Computed values

## InCrF4 (C2/m)
r²SCAN+U+rVV10 results
vibrational contribution to the free energy at 50 K: 50 meV atom⁻¹
vibrational contribution to the free energy at 100 K: 46 meV atom⁻¹
vibrational contribution to the free energy at 200 K: 31 meV atom⁻¹
vibrational contribution to the free energy at 298 K: 7 meV atom⁻¹
vibrational contribution to the free energy at 600 K: -106 meV atom⁻¹
vibrational contribution to the free energy at 1000 K: -312 meV atom⁻¹